Simulation summary

Task: estimate the SevenNet-0 (machine-learned potential) result for orthorhombic tridymite (silicon dioxide) (#20).
Answer: unit cell volume 377.9 Å³ and number of formula units Z 8